Computed values

1. CsMnH₃ (space group P6₃/mmc): r2SCAN effective hole mass parallel to the ab plane 7.3 m_e, hole eff. mass (c direction) 3.5 m_e
2. AlTiTaO6 (space group P-31c): r2SCAN effective hole mass parallel to the ab plane 3.4 m_e, hole eff. mass (c direction) 0.46 m_e
3. C₁₁H₈O₃ (space group P-1): r²SCAN+rVV10 hole mass along an axis tilted 9° from [10−1] 20 m_e, effective hole mass along a direction tilted 30° from the normal to the b–c plane 36 m_e
4. Cs₃SrCr₂Cl₉ (space group C2): r²SCAN+U+rVV10 valence-band hole effective mass at an angle of 4° to a 1.8 m_e, mh* along b 2.4 m_e, m* of holes at 4° from the normal to (001) 6.5 m_e
5. C₁₅H₁₇ClO (space group P2₁): r²SCAN+rVV10 hole mass along an axis tilted 8° from [10−1] 6.5 m_e, mh* along b 32 m_e, [101] hole mass 39 m_e
6. MgAl₂H₈ (space group P-3m1): r²SCAN+rVV10 effective hole mass parallel to the ab plane 1.4 m_e, hole eff. mass (c direction) 2.1 m_e
7. CsRu(SO₄)₂ (space group C2/m): r2SCAN m*h,a 4.4 m_e, mh* along b 6.0 m_e
8. AgInSnSe₄ (space group I-4): r²SCAN+rVV10 effective hole mass parallel to the ab plane 0.76 m_e, hole eff. mass (c direction) 0.89 m_e
9. Tl2Ag2MnO6 (space group C2/m): r2SCAN mh* along b 1.4 m_e, hole mass along an axis tilted 19° from [101] 2.1 m_e, hole mass along an axis tilted 14° from [10−1] 2.9 m_e
10. UAsSe₄ (space group P2/m): r²SCAN+rVV10 m* of holes at 10° from the normal to (001) 0.41 m_e, valence-band hole effective mass at an angle of 10° to a 3.0 m_e, mh* along b 3.3 m_e
11. Cs3TmAc2Se6 (space group C2/m): r²SCAN+rVV10 m*h,a 0.95 m_e, mh* along b 1.0 m_e, out-of-plane hole effective mass (⊥ ab) 3.6 m_e
12. PbMgO₃ (space group R3c): r2SCAN effective hole mass parallel to the ab plane 2.8 m_e, hole eff. mass (c direction) 3.3 m_e